| Compound | Space group | System | Theory | Remark | Result |
|---|---|---|---|---|---|
| HgNa₂Sn(100) | Cmcm | - | r²SCAN+rVV10 | - | surface energy 0.39 J/m2 |
| AgCuIn₂Te₄ | Pm | - | r2SCAN | - | density of states within about 0.4 eV of the Fermi level 0.145 states/eV per atom; energy of mixing from CuInTe2 and AgInTe2 in the R3m structure 0.367 meV/atom |
| AuO₃Y | Pbcm | electrons as charge carriers | HSE06 + SOC | - | Seebeck coefficient at 300 K (doping 1e+18 per cm³) -734 μV/K; Seebeck coefficient at 300 K (doping 1e+19 per cm³) -535 μV/K; Seebeck coefficient at 300 K (doping 1e+20 per cm³) -337 μV/K; Seebeck coefficient at 300 K (doping 1e+21 per cm³) -141 μV/K |
| Ni2AuSn | Pmmn | - | r2SCAN | - | permittivity at 633 nm (ε1) 0.03; permittivity at 633 nm (ε2) 11 |
| BiMn₄Pd₁₅ | P4/mmm | - | r2SCAN | - | nearest neighbours (Mn–Pd) 2.74 Å; nearest neighbours (Pd–Pd) 2.74 Å; nearest neighbours (Pd–Bi) 2.80 Å |
| AgAlS₄Si | I4̄ | temp. 300 K | r2SCAN | - | median free path (heat carriers) 110 nm; median speed (heat carriers) 2.3 km/s; median lifetime (heat carriers) 41 ps |
| LaNiSn | Pnma | - | r2SCAN | - | bulk modulus 70 GPa |
| AsSr | P6̄2m | - | r²SCAN+rVV10 | - | elastic constant (C11) 79.6 GPa; elastic constant (C12) 32.2 GPa; elastic constant (C13) 24.8 GPa; elastic constant (C33) 79.8 GPa; elastic constant (C44) 30.4 GPa |
| Ir₃V | Pm3̄m | under uniaxial strain of +3% in the [001] direction | optB88-vdW | without LO-TO splitting | highest zone-center phonon 176 cm-1 |
| F₈Na₂TlY | Pmmm | - | r²SCAN + SOC | - | valence spin splitting 0.00 meV; valence spin splitting coefficient α 0.00 eV Å; conduction spin splitting 0.00 meV; conduction spin splitting coefficient α 0.00 eV Å |
| GaMnPdPt | I4̄m2 | - | r2SCAN | - | electrons per atom (filled shells, Mn 3d) 5.5; band centre from the Fermi level (filled shells, Mn 3d) -3.44 eV; electrons per atom (filled shells, Pd 4d) 9.3; band centre from the Fermi level (filled shells, Pd 4d) -3.65 eV; electrons per atom (filled shells, Pt 5d) 9.1; band centre from the Fermi level (filled shells, Pt 5d) -3.92 eV |
| HNbPo₂ | R3m | free-standing 2D crystal, 1L | HSE06+D3 | - | calculated band gap 1.53 eV |